{"compound": "CsF6Pt", "space_group": "No. 166", "method": "DFT-r2SCAN", "unit-cell volume (hexagonal axes) [Å³]": 443.5, "number of formula units Z": 3}
{"compound": "GeSi2", "space_group": "Imm2", "method": "DFT-r2SCAN", "unit cell volume [Å³]": 250.6, "number of atoms in the cell": 12}
{"compound": "dicalcium ferrite", "space_group": "No. 11", "method": "r²SCAN+U", "unit-cell volume (18 atoms) [Å³]": 220.1}
{"compound": "CsGeO6I", "space_group": "P312", "method": "MS0", "unit cell volume [Å³]": 152.5, "number of atoms in the cell": 9}